GGA-PBEsol run on monoclinic TaTiC (space group Cm) finished: N(E) within ~0.2 eV of E_F = 0.773 states/eV per atom, polycrystalline shear modulus in the Voigt-Reuss-Hill approximation = 101.4 GPa, E_Hill = 265.4 GPa, Poisson's ratio (Voigt–Reuss–Hill average) = 0.309, longitudinal acoustic velocity (polycrystalline average) = 6.020 km/s, polycrystalline transverse sound velocity = 3.164 km/s
r2SCAN + SOC run on monoclinic tetrapotassium orthosilicate (K₄SiO₄) (space group P2₁/c), hole transport (remark: The holes are so heavy that they may hop rather than move in bands, which the calculation assumes) finished: Seebeck coefficient S at T = 300 K and doping concentration 1e+18 cm⁻³ = 775 μV K⁻¹, Seebeck coefficient S at T = 300 K and doping concentration 1e+19 cm⁻³ = 576 μV K⁻¹, Seebeck coefficient S at T = 300 K and doping concentration 1e+20 cm⁻³ = 377 μV K⁻¹, Seebeck coefficient S at T = 300 K and doping concentration 1e+21 cm⁻³ = 176 μV K⁻¹
r2SCAN with hybrid band edges run on amorphous Al0.7Pr0.3O1.5 on GaN (remark: a learned potential made the glass; this method failed a lab check: barrier for electrons; 4f levels left out) finished: electron injection barrier = 2.21 eV
r2SCAN+rVV10 run on BaLaCuTe2Se (space group Cmcm) finished: EFG V_zz (Ba) = 1.81 ×10²¹ V/m², η_Q(Ba) = 0.82, Ba NQCC (absolute value) = 10.3 MHz, max. NQR freq. (Ba) = 5.70 MHz, EFG V_zz (La) = -3.90 ×10²¹ V/m², η_Q(La) = 0.07
r2SCAN + SOC run on monoclinic Hf₂ZrNiPd₃As₄ (space group Pm) (remark: The undoped crystal's own electrons and holes change the coefficient by 10 μV/K or more up to 10²⁰ per cm³ at 300 K, up to 10²¹ at 600 K and up to 10²¹ at 900 K, and the second set's often at heavier doping and lower temperature too. Those values, of which some even have their sign reversed, hang on the overlap, and on giving electrons and holes the same relaxation time. r2SCAN can close a real gap. HSE06 gives these bands no gap) finished: Seebeck coefficient S of the undoped material at 300 K along the principal axis of lowest conductivity = -23 μV K⁻¹, Seebeck coefficient S of the undoped material at 600 K along the principal axis of lowest conductivity = -34 μV K⁻¹, Seebeck coefficient S of the undoped material at 900 K along the principal axis of lowest conductivity = -51 μV K⁻¹
r²SCAN run on tetragonal EuRuRhGe₂ (space group I4̄m2) finished: μ_0M = 0.87 T, spin polarization at the Fermi level = 42 %
r²SCAN run on tetragonal Fe₅Al₃B₂ (space group P4/mbm) finished: EFG V_zz (B) = -0.53 ×10²¹ V/m², η_Q(B) = 0.56, B NQCC (absolute value) = 0.518 MHz, max. NQR freq. (B) = 0.272 MHz
r2SCAN and PBEsol+U run on hexagonal Y₄MnOSe₆ (space group P6₃mc) finished: elastic constant C11 = 113 GPa, elastic constant C12 = 55.7 GPa, elastic constant C13 = 49.8 GPa, elastic constant C33 = 149 GPa, elastic constant C44 = 31.5 GPa
r2SCAN and r2SCAN+rVV10 run on monoclinic PtP₂S₆ (space group C2) (remark: signs depend on the cell's orientation) finished: Pockels tensor component r52 = -0.07 pm/V, Pockels tensor component r63 = -0.02 pm/V
LDA run on A15 Ta₃Pt finished: volume = 16.5 A^3/atom
r2SCAN + SOC run on InSbSe (space group Pm) (remark: The undoped crystal's own electrons and holes change the coefficient by 10 μV/K or more up to 10¹⁸ per cm³ at 900 K, and the second set's often at heavier doping and lower temperature too. Those values hang on the gap, and on giving electrons and holes the same relaxation time. r2SCAN usually makes a gap too narrow. HSE06 gives these bands a gap of 1.30 eV) finished: n_i(600 K) = 1.7e+15 cm^-3, n_i(900 K) = 9.5e+16 cm^-3
r2SCAN+rVV10 run on rhombohedral NpCl₆ (space group R3̄) finished: energy separation to the next valence band of the same spin = 0.01 eV
r²SCAN run on Ba2MgO3 (space group C2/c) finished: mass per unit volume = 5.43 g/cm3, E_hull (compound itself excluded from the hull) = 31 meV per atom, cohesion energy = 5.18 eV atom⁻¹
r2SCAN+U+rVV10 run on mohrite ((NH₄)₂Fe(SO₄)₂·6H₂O) finished: electron DOS mass m_de = 0.86 m0, conduction band effective density of states N_c at 300 K = 2e+19 cm^-3, energy offset of the next same-spin conduction band = 0.05 eV, energy separation to the opposite-spin conduction band minimum = 0.03 eV, hole density-of-states effective mass = 23 m0, effective density of states in the valence band at 300 K = 2.8e+21 cm^-3
HSE run on monoclinic zirconium oxide, C_O-F_O pair finished: total magnetisation (charge state +5) = 0 μB, total magnetisation (charge state -1) = 0 μB
r²SCAN run on monoclinic Ac(CN₂)Br (space group P2₁/m) finished: effective mass of electrons at an angle of 12° to the crystallographic a axis = 0.64 m0, m_e* (12° from c*) = 1.9 m0, electron m* (∥ b) = 5.6 m0
HSE run on monoclinic In₄Al₃P₅Sb₂ (space group Cm) finished: formation energy per atom = -0.38 eV atom⁻¹
r²SCAN run on MgAu2In (space group Pm) finished: unscreened free-carrier plasma energy ħω_p = 7.48 eV, unscreened plasma energy (minimum over polarisation directions) = 6.84 eV, ħω of the lowest plasmon = 10.76 eV, Q_LSP (−ε′/ε″) at 633 nm = 0.79, fraction of incident sunlight absorbed by an opaque specimen = 22 %, fraction of daylight transmitted by a 10-nm-thick film = 21 %
r2SCAN+U run on orthorhombic MgZnV₄O₁₀ (space group Amm2) finished: avg. Bader vol. (Mg) = 4.9 Å^3, avg. Bader vol. (Zn) = 9.7 Å^3, avg. Bader vol. (V) = 8.0 Å^3, avg. Bader vol. (O) = 15.5 Å^3
r²SCAN run on tetragonal Ru₂In₂Ga (space group P4/mbm) finished: color coordinate L* = 71, a* coordinate in CIELAB color space = -3, CIE b* = 8, C* value in CIELAB color space = 8
r²SCAN run on trigonal W₂Mo₆Cr (space group P3̄m1) finished: d ln μ/d ln V of the magnetic moment μ = 9.08, bulk modulus −V(∂P/∂V) = 256 GPa
r2SCAN+rVV10 run on trigonal dithallium selenide (Tl₂Se) (space group P3̄m1) finished: reflectance at 450 nm = 54 %, reflectance at 550 nm = 43 %, reflectance at 633 nm = 43 %, reflectance at 650 nm = 43 %
r²SCAN run on LaAlO3 (space group Imma), at 600 K finished: phonon frequency below which 50% of the heat is carried for a grain size of 100 nm = 261 cm^-1, phonon frequency below which 90% of the heat is carried for a grain size of 100 nm = 512 cm^-1
HSE run on tetragonal Ca₅Sn₃F (space group I4/mcm) finished: maximum absolute local magnetic moment on Sn (atomic-sphere integration) = 0.12 μB
r²SCAN run on rhombohedral SrHgO₂ (space group R3̄m), T = 300 K finished: lattice thermal conductivity along the a axis within a single 100 nm grain = 5.3 W m⁻¹ K⁻¹, b-axis κ_ph within one 100 nm crystallite = 5.3 W m⁻¹ K⁻¹, c-axis lattice thermal conductivity of a single 100 nm grain = 8.9 W m⁻¹ K⁻¹
HSE run on HfTaGe4 (space group C2/m) finished: lowest Γ-point phonon frequency excluding acoustic modes (imaginary reported as negative) = 108.0 cm^-1
r²SCAN run on rhombohedral Sr₂MgNi₁₆ (space group R3m) finished: EFG V_zz (Mg) = 1.21 ×10²¹ V/m², η_Q(Mg) = 0.00, Mg NQCC (absolute value) = 5.82 MHz, max. NQR freq. (Mg) = 1.75 MHz
r²SCAN run on hexagonal Nb₆NiAs₂ (space group P6̄2m) finished: avg. Bader vol. (Nb) = 15.8 Å^3, avg. Bader vol. (Ni) = 15.0 Å^3, avg. Bader vol. (As) = 20.0 Å^3
r2SCAN + SOC run on orthorhombic silicon(IV) sulfide (space group Ibam), free carriers (electrons) finished: Seebeck coefficient S at T = 300 K and doping concentration 1e+18 cm⁻³ = -544 μV K⁻¹, Seebeck coefficient S at T = 300 K and doping concentration 1e+19 cm⁻³ = -347 μV K⁻¹, Seebeck coefficient S at T = 300 K and doping concentration 1e+20 cm⁻³ = -161 μV K⁻¹, Seebeck coefficient S at T = 300 K and doping concentration 1e+21 cm⁻³ = -39 μV K⁻¹
r2SCAN with HSE06 band edges run on YCuTeS (space group P21/c), Cu on Y's site (remark: further charges may be stable) finished: unpaired electron count at charge -1 = 1, unpaired electron count at charge -2 = 0.00
r²SCAN run on tetragonal CaZn₆Si₂ (space group P4/mmm) finished: real relative permittivity (n² − k²) at 633 nm = -9.3, absorptive part ε_2 of the complex permittivity for 633 nm light = 27
r²SCAN run on hexagonal Pt₂GaSn (space group P6̄m2) finished: elastic constant C11 = 179 GPa, elastic constant C12 = 143 GPa, elastic constant C13 = 97.9 GPa, elastic constant C33 = 335 GPa, elastic constant C44 = 62.0 GPa